Within r²SCAN+rVV10, Cs3Rb2KI6 (C2/m) is found to have a DOS effective mass md* of the conduction band of 0.35 m0, a CB effective density of states at 300 K of 5.1e+18 per cm³, an energy of the next conduction band above the lowest one of 0.47 eV, an effective mass (holes) of 2.8 m0, a hole DOS mass mdh of 4.7 m0 and a NV (300 K) of 2.5e+20 per cm³.
KNaAuSb (Amm2) was studied in r²SCAN+rVV10, where its effective mass of electrons equals 0.24 m0.
Within PBEsol, Cs4Au2AsSb (Amm2) is found to have a harmonic mean of the directional hole effective masses of 0.926 m0.
Hg2Zn4S2Te3Se (Cm) was studied in PBEsol, where its formation enthalpy equals -0.4 eV atom⁻¹.
Pd9Au2Sb (P4/mmm) was studied in r2SCAN, where its plasma frequency equals 3.23 eV, its root mean square (RMS) electron velocity on the Fermi surface equals 2.95 ×10⁵ m/s, its ρ0 × λ equals 16.2 ×10⁻¹⁶ Ω m², its minimum plasma frequency equals 3.21 eV, its maximum plasma frequency equals 3.26 eV and its ρλ product along the best axis equals 14.8 ×10⁻¹⁶ Ω m².
LaTiOsO6 (P312) was studied in r2SCAN, where its mean atomic volume equals 13 Å^3/atom.
Within SCC-DFTB (tight binding), hexagonal diamond silicon (P6_3/mmc) (-1.5% equibiaxial strain in (0001)) is found to have a lowest q = 0 optical phonon frequency ν_opt (minus sign if imaginary) of 124.5 cm-1.
Hf substituting for Ag (4-fold site) in Ag6SiSO8 (I41/amd) (1 in 12) was studied in r2SCAN, where its ⟨d⟩ from the doped site to its 4 NNs equals 2.096 Å and its relative change in volume per atom equals 5.800 %.